First-principles data

Within HISS, tricobalt nitride in P6$_3$22, no. 182 ((11-20)-plane biaxial strain: -2.25%, cell clamped out of plane) (remark: doubtful: the cell isn't fully relaxed) is found to have a net spin moment of 1.50 μB/atom. Within DFT-r2SCAN, La$_{10}$Bi$_8$O$_{27}$ in P1, no. 1 is found to have an incompressibility K of 59.4 GPa. a-SiO₀.₇₁N₀.₈₆ was studied in r2SCAN+rVV10 (remark: a learned potential made the glass; this method failed its lab check; its conductivities tend to be low), where its Allen–Feldman thermal conductivity κ$_{AF}$ at T = 100 K equals 0.467 W/m·K, its Allen–Feldman thermal conductivity κ$_{AF}$ at T = 150 K equals 0.733 W/m·K, its Allen–Feldman thermal conductivity κ$_{AF}$ at T = 200 K equals 0.935 W/m·K, its Allen–Feldman thermal conductivity κ$_{AF}$ at T = 250 K equals 1.09 W/m·K, its Allen–Feldman thermal conductivity κ$_{AF}$ at T = 400 K equals 1.36 W/m·K and its Allen–Feldman thermal conductivity κ$_{AF}$ at T = 500 K equals 1.46 W/m·K. Within DFT-HSE06, the P$_{\mathrm{Si}}$–Al$_{\mathrm{Si}}$ pair in hafnium(IV) silicate in I4$_1$/amd, no. 141 is found to have a μ$_{spin}$(q = +1) of 1 μB and a μ$_{spin}$(q = 0) of 0 μB. Within DFT-r2SCAN, Rh$_5$CuGa$_4$ in P4/mmm, no. 123 is found to have a 400–700 nm absorption cross section per volume of a sphere in water in the small-particle limit of 16 μm²/μm³ and a 700–1350 nm absorption cross section per volume of a sphere in water in the small-particle limit of 5.7 μm²/μm³. Within r2SCAN+rVV10, PbBi$_2$O$_4$ in I4/mmm, no. 139 is found to have a net spin moment of 0.00 μB/atom. Y3TiBi5 in P63/mcm was studied in r2SCAN+rVV10, where its imaginary part of the interband dielectric function at 3 eV equals 16 and its imaginary part of the interband dielectric function at 5 eV equals 8.7. PbSnS$_2$ in P2$_1$/c, no. 14 was studied in r2SCAN+rVV10, where its B$_0$ equals 34 GPa. alpha-LiGaSiO$_4$ was studied in DFT-r2SCAN, where its G-modulus equals 43.7 GPa, its tensile modulus equals 114 GPa, its lateral contraction ratio ν equals 0.31, its density equals 3.45 g/cm^3, its incompressibility K equals 97.8 GPa and its A^U equals 0.37. Y$_5$Fe$_2$Te$_2$ in Cmcm, no. 63 was studied in r2SCAN+rVV10, where its theoretical band gap E$_g$ equals 0.00 eV. A W$_{\mathrm{Si}}$ center in non-crystalline Si$_{33.33}$O$_{66.67}$ (site-averaged) was studied in DFT-HSE06 (remark: this method missed its lab check; a learned potential made the glass; HSE06 spreads holes too much in silica), where its unrelaxed charge transition level from E$_{VBM}$, +2 → +1 in the +2 geometry equals 3.63 eV, its vertical CTL (+2 → +1) depth from the CBM equals 3.86 eV, its unrelaxed charge transition level from E$_{VBM}$, +1 → +2 in the +1 geometry equals 0.55 eV, its vertical CTL (+1 → +2) depth from the CBM equals 6.94 eV, its unrelaxed charge transition level from E$_{VBM}$, +1 → 0 in the +1 geometry equals 5.47 eV and its vertical CTL (+1 → 0) depth from the CBM equals 2.02 eV. ordered GdOI$_{0.5}$Br$_{0.5}$ in P4mm, no. 99 was studied in r2SCAN+rVV10, where its E$_{hull}$ equals 5 meV/atom, its cohesive energy equals 5.97 eV per atom, its density equals 6.87 g/cm^3 and its energy of formation including the spin-orbit interaction equals -3.095 eV per atom. Ta$_3$WCo$_2$ in Fmm2, no. 42 (+1.5% (001) biaxial strain) was studied in DFT-r2SCAN, where its lattice parameter a equals 4.976 Å, its lattice parameter b equals 8.731 Å, its c-axis length equals 8.372 Å, its density equals 15.42 g/cm^3, its nearest-neighbor distance averaged over all atoms equals 2.555 Å and its minimum distance from W to its nearest neighbors equals 2.613 Å. The (11-1) surface of Ca2ScOsO6 in P21/c was studied in DFT-r2SCAN, where its surface formation energy equals 1.47 J m⁻². Within MACE-MPA-0 (machine-learned potential), Y$_5$HfN$_6$ in C2/m, no. 12 is found to have a lowest ω$_{opt}$(Γ) (< 0 if imaginary) of 113.6 cm⁻¹. A N_O center in CsTa₃O₆(SeO₃)₂ in P-3m1, trigonal (site 6i at 0.49 0.51 0.82) was studied in r2SCAN with HSE06 band edges (remark: further charges may be stable), where its zero-phonon line (ZPL) for electron capture at q = 0 equals 2.59 eV, its relaxation energy for electron capture in charge state 0 equals 1.27 eV, its mean phonon energy of the q → q − 1 electron-capture transition with q = 0 equals 58 meV, its S (Huang–Rhys, lower bound) for e⁻ capture at q = 0 equals 21.8, its classical barrier height E$_b$ for radiationless electron capture at defect charge 0 equals 0.34 eV and its photoluminescence peak energy for radiative recombination of a conduction-band electron with the defect in charge state 0 equals 1.32 eV. Within r2SCAN+rVV10, TiVSe4 in P2/m is found to have an absolute value of the nuclear quadrupole coupling constant of vanadium of 4.01 MHz and a highest-frequency V NQR line of 0.845 MHz. Within HSE06 + SOC, hole transport in Sr$_3$SbN in P6$_3$/mmc, no. 194 is found to have a Seebeck coefficient at 600 K and a carrier concentration of 1e+18 cm⁻³ of 429 μV/K, a Seebeck coefficient at 600 K and a carrier concentration of 1e+19 cm⁻³ of 240 μV/K and a Seebeck coefficient at 600 K and a carrier concentration of 1e+20 cm⁻³ of 105 μV/K. AgTe$_3$ in Im-3m, no. 229 was studied in r2SCAN+rVV10, where its silver electric field gradient (V$_{zz}$) equals 0.00 ×10²¹ V/m², its tellurium electric field gradient (V$_{zz}$) equals -43.6 ×10²¹ V/m² and its η$_Q$(Te) equals 0.00. Within HSE06+D3, CdSnO2 in Imma is found to have a theoretical band gap E$_g$ of 1.30 eV. Within r2SCAN+rVV10, Tl$_9$GdTe$_6$ in I4/m, no. 87 is found to have a percent change in lattice parameter a per 1% change in volume of 0.29 and a percentage change in lattice constant c for a volume change of 1% of 0.41. Within DFT-r2SCAN, Sr$_3$Pa$_2$ZrN$_6$ in C2/m, no. 12 is found to have a 400–700 nm absorption cross section per volume of a sphere in water in the small-particle limit of 9.4 μm²/μm³ and a 700–1350 nm absorption cross section per volume of a sphere in water in the small-particle limit of 17 μm²/μm³. Within MACE-MPA-0 (machine-learned potential), YbYO$_4$ in Cm, no. 8 is found to have a lowest ω$_{opt}$(Γ) (< 0 if imaginary) of 93.69 cm⁻¹. Within DFT-r2SCAN, AgAlO2 in P63/mmc is found to have a lowest ω$_{opt}$(Γ) (< 0 if imaginary) of 47.42 cm⁻¹, a lattice thermal conductivity at room temperature, averaged over x, y and z of 44.01 W/m·K, a 300 K lattice thermal conductivity (LTC) transverse to the c axis of 47.30 W/m·K, a c-axis κ$_{lat}$ at room temperature of 37.43 W/m·K and a κ$_l$,avg (300 K, no isotope scattering) of 44.59 W/m·K.